First-principles data

orthorhombic intermetallic Sc3ZrNi2 (space group Pmc2_1) by r²SCAN → ρλ along the worst axis 24.5 ×10⁻¹⁶ Ω m²
Mg3Pd7P4 (space group C2/m) by r²SCAN → ρλ along the worst axis 27.3 ×10⁻¹⁶ Ω m²
monoclinic intermetallic Mg8RhZn2 (space group C2/m) by r²SCAN → ρλ along the worst axis 16.1 ×10⁻¹⁶ Ω m²
tetragonal intermetallic Sc2PtZn (space group P4/mmm) by r²SCAN → ρλ along the worst axis 13.0 ×10⁻¹⁶ Ω m²
Mg8AuGa2 (space group Immm) by r²SCAN → ρλ along the worst axis 17.9 ×10⁻¹⁶ Ω m²
GdPt2Ge2 (space group P4/nmm) by r²SCAN → ρλ along the worst axis 28.5 ×10⁻¹⁶ Ω m²
hexagonal yttrium nickel aluminum germanide (Y3NiAl3Ge2) (space group P-62m) by r²SCAN → ρλ along the worst axis 30.2 ×10⁻¹⁶ Ω m²
hexagonal intermetallic Y3Mg3Ir2Zn (space group P-62m) by r²SCAN → ρλ along the worst axis 31.9 ×10⁻¹⁶ Ω m²
monoclinic intermetallic Ca6CuIn3 (space group P2_1/m) by r²SCAN → ρλ along the worst axis 99.2 ×10⁻¹⁶ Ω m²
Ca2GaGe (space group Amm2) by r²SCAN → ρλ along the worst axis 125 ×10⁻¹⁶ Ω m²
monoclinic intermetallic Ca2Cu2In (space group C2/c) by r²SCAN → ρλ along the worst axis 20.1 ×10⁻¹⁶ Ω m²
tetragonal lanthanum ruthenium palladium arsenide (La2RuPd3As4) (space group P-4m2) by r²SCAN → ρλ along the worst axis 46.1 ×10⁻¹⁶ Ω m²
orthorhombic intermetallic RuRhInSn (space group Pmmm) by r²SCAN → ρλ along the worst axis 20.9 ×10⁻¹⁶ Ω m²
monoclinic intermetallic Ca2CuAg (space group P2_1/m) by r²SCAN → ρλ along the worst axis 18.6 ×10⁻¹⁶ Ω m²
rhombohedral intermetallic Mg4RhPd2Au (space group R-3m) by r²SCAN → ρλ along the worst axis 10.3 ×10⁻¹⁶ Ω m²
monoclinic tungsten arsenide (W2As3) (space group C2/m) by r²SCAN → ρλ along the worst axis 37.0 ×10⁻¹⁶ Ω m²
rhombohedral potassium cerium hafnium sulfide (K4Ce3HfS8) (space group R-3m) by r2SCAN+rVV10 → ρλ along the worst axis 82.3 ×10⁻¹⁶ Ω m², current spin polarisation P 11 %
monoclinic strontium platinum phosphide (Sr2PtP2) (space group C2/m) by r²SCAN → ρλ along the worst axis 324 ×10⁻¹⁶ Ω m²
Ra2NiSb2 (space group C2/m) by r2SCAN+rVV10 → ρλ along the worst axis 152 ×10⁻¹⁶ Ω m²
monoclinic scandium platinum silicide (Sc2Pt2Si) (space group C2/c) by r²SCAN → ρλ along the worst axis 45.8 ×10⁻¹⁶ Ω m²
monoclinic intermetallic Ca3Au4Al2 (space group C2/m) by r²SCAN → ρλ along the worst axis 26.7 ×10⁻¹⁶ Ω m²
tetragonal YBi2O4Se (space group P4/mmm) by r²SCAN → ρλ along the worst axis 805 ×10⁻¹⁶ Ω m²
tetragonal intermetallic LaPdSn5 (space group P4/mmm) by r²SCAN → ρλ along the worst axis 15.3 ×10⁻¹⁶ Ω m²
FeCoAl12 (space group Amm2) by r²SCAN → ρλ along the worst axis 26.1 ×10⁻¹⁶ Ω m²
orthorhombic intermetallic Cu5Ga6 (space group Immm) by r²SCAN → ρλ along the worst axis 11.9 ×10⁻¹⁶ Ω m²
CaMg3Ni8 (space group R3m) by r²SCAN → ρλ along the worst axis 15.6 ×10⁻¹⁶ Ω m², current spin polarisation P 24 %
tetragonal intermetallic CoPd6Zn (space group P4/mmm) by r²SCAN → ρλ along the worst axis 10.8 ×10⁻¹⁶ Ω m², current spin polarisation P 26 %
tetragonal intermetallic Sc2RhGa5 (space group I4/mmm) by r²SCAN → ρλ along the worst axis 14.5 ×10⁻¹⁶ Ω m²
monoclinic Sc6As2P3Se (space group C2/m) by r²SCAN → ρλ along the worst axis 38.8 ×10⁻¹⁶ Ω m²
hexagonal yttrium platinum antimonide (Y6PtSb2) (space group P-62m) by r2SCAN+rVV10 → ρλ along the worst axis 74.0 ×10⁻¹⁶ Ω m², current spin polarisation P 63 %
ScAl3 (space group I4/mmm) by r²SCAN → ρλ along the worst axis 15.0 ×10⁻¹⁶ Ω m²
orthorhombic intermetallic YNi4Ga (space group Cmmm) by r²SCAN → ρλ along the worst axis 15.8 ×10⁻¹⁶ Ω m²